| Formula | Symmetry | Functional | Result |
|---|---|---|---|
| HfTi2TaN4 | P2/m | r2SCAN | single-crystal elastic constant C46 50.5 GPa |
| In2ZrS3 | P2_1/m | r2SCAN+rVV10 | single-crystal elastic constant C11 37.3 GPa; single-crystal elastic constant C12 8.0 GPa; single-crystal elastic constant C13 21.2 GPa; single-crystal elastic constant C22 84.8 GPa; single-crystal elastic constant C23 13.3 GPa; single-crystal elastic constant C33 39.2 GPa |
| MgFe(CO3)2 | P-1 | r2SCAN+U | single-crystal elastic constant C24 20.0 GPa; single-crystal elastic constant C25 -1.6 GPa; single-crystal elastic constant C26 3.9 GPa; single-crystal elastic constant C34 -2.1 GPa; single-crystal elastic constant C35 -1.6 GPa; single-crystal elastic constant C36 1.3 GPa |
| C24H42As2Br2Pd | P-1 | r2SCAN+rVV10 | single-crystal elastic constant C24 -1.6 GPa; single-crystal elastic constant C25 0.0 GPa; single-crystal elastic constant C26 2.0 GPa; single-crystal elastic constant C34 -1.0 GPa; single-crystal elastic constant C35 -2.3 GPa; single-crystal elastic constant C36 0.7 GPa |
| ordered Hg0.5Cd0.5Te | Pbcn | r2SCAN+rVV10 | single-crystal elastic constant C44 8.7 GPa; single-crystal elastic constant C55 23.9 GPa; single-crystal elastic constant C66 5.9 GPa |
| Sn4Te2SeS | P2/m | r2SCAN+rVV10 | single-crystal elastic constant C11 90.4 GPa; single-crystal elastic constant C12 24.1 GPa; single-crystal elastic constant C13 38.0 GPa; single-crystal elastic constant C22 92.6 GPa; single-crystal elastic constant C23 40.8 GPa; single-crystal elastic constant C33 78.0 GPa |
| Bi2MgFeO6 | R3 | r2SCAN+U | single-crystal elastic constant C15 1.6 GPa |
| Sr3V2H2O5 | Immm | r2SCAN | single-crystal elastic constant C44 95.3 GPa; single-crystal elastic constant C55 65.6 GPa; single-crystal elastic constant C66 71.0 GPa |
| C20H10F2N2O2 | P-1 | r2SCAN+rVV10 | single-crystal elastic constant C24 -12.3 GPa; single-crystal elastic constant C25 5.7 GPa; single-crystal elastic constant C26 -1.8 GPa; single-crystal elastic constant C34 -4.6 GPa; single-crystal elastic constant C35 3.1 GPa; single-crystal elastic constant C36 -0.2 GPa |
| HfZrMoPd | P4mm | r2SCAN | single-crystal elastic constant C11 251 GPa; single-crystal elastic constant C12 125 GPa; single-crystal elastic constant C13 105 GPa; single-crystal elastic constant C33 243 GPa; single-crystal elastic constant C44 44.2 GPa; single-crystal elastic constant C66 46.1 GPa |
| Y6SbS5 | C2/m | r2SCAN | single-crystal elastic constant C11 152 GPa; single-crystal elastic constant C12 49.8 GPa; single-crystal elastic constant C13 67.1 GPa; single-crystal elastic constant C22 152 GPa; single-crystal elastic constant C23 68.0 GPa; single-crystal elastic constant C33 132 GPa |
| Ge2ON2 | Cmc2_1 | r2SCAN | single-crystal elastic constant C11 360 GPa; single-crystal elastic constant C12 19.1 GPa; single-crystal elastic constant C13 -0.3 GPa; single-crystal elastic constant C22 139 GPa; single-crystal elastic constant C23 5.1 GPa; single-crystal elastic constant C33 41.8 GPa |
| CrTiVSe4 | Cm | r2SCAN | single-crystal elastic constant C11 119 GPa; single-crystal elastic constant C12 33.7 GPa; single-crystal elastic constant C13 30.1 GPa; single-crystal elastic constant C22 125 GPa; single-crystal elastic constant C23 37.0 GPa; single-crystal elastic constant C33 141 GPa |
| HoZnSn2 | P4/nmm | r2SCAN | single-crystal elastic constant C11 119 GPa; single-crystal elastic constant C12 54.8 GPa; single-crystal elastic constant C13 46.2 GPa; single-crystal elastic constant C33 94.1 GPa; single-crystal elastic constant C44 31.9 GPa; single-crystal elastic constant C66 55.7 GPa |
| SrY2TiN4 | Cmcm | r2SCAN | single-crystal elastic constant C11 262 GPa; single-crystal elastic constant C12 65.7 GPa; single-crystal elastic constant C13 82.5 GPa; single-crystal elastic constant C22 254 GPa; single-crystal elastic constant C23 63.9 GPa; single-crystal elastic constant C33 253 GPa |
| CaCuBN | P4/nmm | r2SCAN | single-crystal elastic constant C11 190 GPa; single-crystal elastic constant C12 93.1 GPa; single-crystal elastic constant C13 67.9 GPa; single-crystal elastic constant C33 244 GPa; single-crystal elastic constant C44 67.1 GPa; single-crystal elastic constant C66 98.6 GPa |